Computed values

SevenNet-0 (machine-learned potential) run on InB2Al2P5 (C2221, no. 20) finished: unit cell volume = 701.1 Å³, number of atoms in the cell = 40
hybrid DFT (HSE06) run on Ca2FeO2F2 (I4/mmm) finished: unit cell volume (14 atoms) = 183.1 Å³
DFT (r2SCAN) run on Mg3HgZnS5 (R3m, no. 160) finished: unit cell volume (hexagonal axes) = 679.0 Å³, number of formula units Z = 3
DFT (PBE) run on diniobium carbide (Nb2C) (P-3m1, no. 164) finished: unit cell volume = 42.30 Å³, number of atoms in the cell = 3, volume per atom = 14.10 Å³
MACE-MPA-0 (machine-learned potential) run on CuPdP (F-43m) finished: unit cell volume (Z = 4) = 179.0 Å³, volume per atom = 14.92 Å³
DFT-LDA run on FeGa2 (Fm-3m, no. 225) (remark: not the ground state; doubtful) finished: unit cell volume (12 atoms) = 172.3 Å³
SevenNet-l3i5 (machine-learned potential) run on Ca2Zr2SSe5 (Amm2) finished: unit cell volume = 566.1 Å³, number of formula units Z = 2
DFT (r2SCAN) run on GdBi2O4Br (P4/mmm) finished: unit cell volume (Z = 1) = 141.6 Å³, volume per atom = 17.70 Å³
DFT (r2SCAN) run on CaIrO4 (C2/c, no. 15) finished: unit cell volume = 283.2 Å³, number of formula units Z = 4, volume per atom = 11.80 Å³
AM05 run on CsK2Cl3 (P-3m1, no. 164) finished: unit cell volume (Z = 1) = 213.4 Å³
DFT-LDA run on Ir3AlPb2I2 (Imm2) finished: unit cell volume (Z = 2) = 372.0 Å³
DFT (r2SCAN) run on Fe2Ni9Sb (P4/mmm, no. 123) finished: unit cell volume = 137.5 Å³, number of formula units Z = 1
r2SCAN+rVV10 run on Mn4AuC2As (P-6m2, no. 187) finished: unit cell volume (Z = 1) = 93.28 Å³
r2SCAN+rVV10 run on PbCaSn2O6 (P4/mmm, no. 123) finished: unit cell volume = 131.3 Å³, number of atoms in the cell = 10, volume per atom = 13.13 Å³
r2SCAN+U run on cubic PbVO3 finished: unit cell volume (5 atoms) = 58.30 Å³
SevenNet-l3i5 (machine-learned potential) run on Mn6AlGa2B6 (C2/m) finished: unit cell volume = 277.5 Å³, number of formula units Z = 2